Calculated properties

(110)-oriented AlGa2Ti3 surface (space group P4/mmm, no. 123), slab: large / the study of adsorption in BEEF-vdW (on RPBE's structures) / σ_BEEF-vdW(ΔE_ads(H)) 0.09 eV / σ_BEEF-vdW(ΔE_ads(N)) 0.37 eV / σ_BEEF-vdW(ΔE_ads(H) − ΔE_ads(N)) 0.34 eV